* Na2InGaS4 [I-4]: DFT-LDA lowest optical phonon at the zone centre (negative if imaginary) 81.67 cm⁻¹, mean electronic relative permittivity 4.824, long-wavelength refractive index (mean over directions) 2.196, birefringence (extraordinary less ordinary index) 0.007
* Zr6ZnP2 [P-62m]: DFT (PBEsol) lowest optical phonon at the zone centre (negative if imaginary) 103.3 cm⁻¹, resistivity from phonons at 300 K (in the basal plane) 83.88 μΩ cm, resistivity from phonons at 300 K (along c) 38.95 μΩ cm, electron-phonon coupling constant λ 0.427, electrons' mean free path at 300 K 3.602 nm